Computed values

r2SCAN+rVV10 predicts that Cs3H4In2 (C2/c) has a conventional cell volume (36 atoms) of 1087 Å³.
PBEsol predicts that C2GaKO6 (R-3) has a unit-cell volume (hexagonal axes, 30 atoms) of 357.4 Å³.
GFN1-xTB (tight binding) predicts that AsGa4P3 (Cm) has a unit cell volume of 365.1 Å³, a number of formula units Z of 2 and a volume per atom of 22.82 Å³.
LDA predicts that BiGaO3 (P63/mmc) has a unit cell volume of 132.0 Å³ and a number of atoms in the cell of 10.
r2SCAN+rVV10 predicts that Al6C5Mg3Pb2 (P-3m1) has a volume of the unit cell (Z = 1) of 230.7 Å³.
rSCAN predicts that Sr4MoWCr2O12 (I4/mmm) (remark: not the ground state; doubtful) has a unit cell volume of 485.1 Å³ and a number of formula units Z of 2.
HISS+SOC gives AgIrO6Pd2 (R3) a cell volume V (hexagonal axes, 30 atoms) of 359.5 Å³ and a volume per atom of 11.98 Å³.
r2SCAN predicts that InGaAl2N4 (C2/m) has a volume of the unit cell of 154.8 Å³ and a number of formula units Z of 2.
HSE06 predicts that AuHgRbS2 (Cmme) has a cell volume (20 atoms) of 580.8 Å³.
PBEsol gives Al2Cu (I4/mmm) a unit cell volume of 85.61 Å³, a number of formula units Z of 2 and a volume per atom of 14.27 Å³.
PBEsol gives fluorite-type F2Mg a cell volume (Z = 4) of 119.4 Å³.
PET-OMAD-S (machine-learned potential) predicts that Ag2S (Cmcm) has a volume of the unit cell of 226.8 Å³, a number of atoms in the cell of 12 and a volume per atom of 18.90 Å³.
MS-PBEl predicts that alpha-Zn2V2O7 (C2/c) (remark: doubtful: the cell may not be fully relaxed) has a cell volume V (44 atoms) of 611.2 Å³.
r2SCAN predicts that B32 GaLi has a unit-cell volume of 239.2 Å³ and a number of formula units Z of 8.
PBEsol predicts that NbCo (P4/mmm) has a volume of the unit cell (2 atoms) of 27.18 Å³ and a volume per atom of 13.59 Å³.
r2SCAN predicts that ordered Mg0.5Zn0.5Cu (Fm-3m) has a cell volume of 216.5 Å³ and a number of atoms in the cell of 16.
rev-vdW-DF2 gives CaHgI2 (R-3m) a unit-cell volume (hexagonal axes) of 508.5 Å³ and a number of atoms in the cell of 12.
HSE06 gives CdInNiRh (F-43m) a cell volume (16 atoms) of 251.1 Å³.
r2SCAN predicts that CaSc4Zn5 (P4/mmm) has a conventional cell volume of 194.5 Å³ and a number of atoms in the cell of 10.
r2SCAN gives CdFeRhSc (F-43m) a unit cell volume of 262.5 Å³, a number of formula units Z of 4 and a volume per atom of 16.40 Å³.
PET-OMAD-S (machine-learned potential) predicts that C8Si7Zr (Pm) has a unit-cell volume of 176.8 Å³ and a number of atoms in the cell of 16.
PBEsol predicts that AlLaO8Ta2 (P2) has a unit cell volume (Z = 1) of 144.4 Å³.
MACE-MPA-0 (machine-learned potential) gives PbTe (P63/mmc) a unit cell volume (Z = 2) of 178.0 Å³.
PET-MAD-S 1.6+D3(BJ) (machine-learned potential) predicts that Cd4S5Zn (I-4m2) has a cell volume of 474.5 Å³, a number of formula units Z of 2 and a volume per atom of 23.73 Å³.